{"formula": "CoFeRu4Sc6", "sg": "P4/mmm", "case": "uniaxially strained by +3% along [100], zero transverse strain", "xc": "optB88-vdW", "magnetization M [μ_B/atom]": 0.1}
{"formula": "ordered BaTe0.75Se0.25", "sg": "Cmmm", "case": "conduction electrons", "xc": "HSE06+SOC", "thermoelectric power (TEP) at 900 K with doping of 1e+18 per cubic centimetre [μV/K]": -631, "thermoelectric power (TEP) at 900 K with doping of 1e+19 per cubic centimetre [μV/K]": -434, "thermoelectric power (TEP) at 900 K with doping of 1e+20 per cubic centimetre [μV/K]": -241, "thermoelectric power (TEP) at 900 K with doping of 1e+21 per cubic centimetre [μV/K]": -86}